Within DFT-r2SCAN, Gd1 Na1 S2 (R$\bar{3}$m, no. 166) is found to have a unit cell volume (hexagonal axes) of 278.2 Å³, a number of atoms in the cell of 12 and a volume per atom of 23.18 Å³.
Within PET-OMAD-S (machine-learned potential), Mg3Ge2CN6 (C2/m) is found to have a unit cell volume of 290.8 Å³ and a number of atoms in the cell of 24.
Ba2 Ga1 O1 Sr1 (P4/mmm, no. 123) was studied in MS-PBEl, where its unit cell volume (5 atoms) equals 155.4 Å³.
AlMnPd6 (P4/mmm) was studied in MACE-MPA-0 (machine-learned potential), where its unit cell volume equals 121.5 Å³ and its number of formula units Z equals 1.
Within BEEF-vdW, C1 S2 (Cmce, no. 64) is found to have a unit cell volume of 378.9 Å³, a number of atoms in the cell of 12 and a volume per atom of 31.57 Å³.
Within DFT-PBE, Ba2 Ca1 Re1 S6 (I4/m, no. 87) is found to have a unit cell volume (20 atoms) of 506.2 Å³ and a volume per atom of 25.31 Å³.
Al4 Pt2 Sr1 (Pnma, no. 62) was studied in DFT-r2SCAN, where its unit cell volume (28 atoms) equals 511.0 Å³ and its volume per atom equals 18.25 Å³.
Within DFT-PBE, AlB2-type TiB2 (P6/mmm) is found to have a unit cell volume (3 atoms) of 25.66 Å³ and a volume per atom of 8.555 Å³.
rutile GeO$_2$ was studied in vdW-DF-cx, where its unit cell volume (6 atoms) equals 56.64 Å³ and its volume per atom equals 9.440 Å³.
Within DFT-r2SCAN, Cr1 K1 La1 O6 Os1 (F$\bar{4}$3m, no. 216) is found to have a unit cell volume of 471.6 Å³ and a number of formula units Z of 4.
Co4 Pd1 Pt1 (P2/m, no. 10) was studied in N12, where its unit cell volume equals 73.32 Å³, its number of atoms in the cell equals 6 and its volume per atom equals 12.22 Å³.
Within r2SCAN+rVV10, Y$_2$(CO$_3$)$_2$(C$_2$O$_4$)·2H$_2$O (Cmcm, no. 63) is found to have a unit cell volume (Z = 4) of 1101 Å³ and a volume per atom of 12.51 Å³.
Hg2 S1 Se1 (P3m1, no. 156) was studied in DFT-PBE, where its unit cell volume equals 347.1 Å³ and its number of formula units Z equals 3.
Within MACE-MPA-0 (machine-learned potential), Al2InGaO6 (R3) is found to have a unit cell volume (hexagonal axes) of 301.5 Å³, a number of atoms in the cell of 30 and a volume per atom of 10.05 Å³.
In3GaS4 (Cmcm) was studied in DFT-r2SCAN, where its unit cell volume equals 828.3 Å³ and its number of formula units Z equals 4.
As1 Te2 Y3 (P$\bar{3}$m1, no. 164) was studied in MACE-MPA-0 (machine-learned potential), where its unit cell volume (6 atoms) equals 166.5 Å³.